Computed values

Calculations on amorphous Ge25Se63Te12 with r²SCAN+rVV10 (remark: a learned potential made the glass) yield a mean Born effective charge (BEC) on germanium atoms of 2.42 e, a mean Born effective charge (BEC) on selenium atoms of -1.03 e and a mean Born effective charge (BEC) on tellurium atoms of 0.35 e. With r2SCAN, we obtain for V2Al5Ge5 (Cmcm) an intraband plasma frequency of 2.60 eV, an rms Fermi velocity ⟨v_F²⟩^(1/2) of 3.79 ×10⁵ m/s, a resistivity–mean free path product (ρλ) of 29.9 ×10⁻¹⁶ Ω m², a minimum plasma energy ħω_p of 2.05 eV, a highest plasma frequency ωp in any direction of 3.07 eV and a resistivity scaling figure of merit ρλ for the best axis of 24.8 ×10⁻¹⁶ Ω m². With r2SCAN, we obtain for Yb3Ir3Ga8 (Immm, no. 71) a modulus of rigidity of 53.3 GPa, a tensile modulus of 135 GPa, a Poisson coefficient of 0.27, a ρ_calc of 11 g cm⁻³, a bulk modulus −V(∂P/∂V) of 96.7 GPa and a universal anisotropy index A^U of 0.25. With r²SCAN+rVV10, we obtain for gallium antimonide an average QTAIM atomic volume of Ga of 20.6 Å³ and an average QTAIM atomic volume of Sb of 36.2 Å³.